Calculated properties

Formula & Space group & Functional & Refractive index in the long-wavelength limit & Clamped-ion dielectric permittivity ε(∞) & RI at 589 nm & Δn(λ → ∞) & Optical birefringence at 589 nm & Photon energy hν at the 1 per micron onset of direct absorption [eV] \\
\hline
V(SO4)2 & P1 & r²SCAN+U shifted to the HSE06 gap & 1.90 & 3.60 & 2.02 & 0.167 & 0.226 & 2.43 \\